DFT results

AgAc₂O₄ (space group I4/mmm, No. 139) by r²SCAN -> magnetic moment 0.00 Bohr magnetons per atom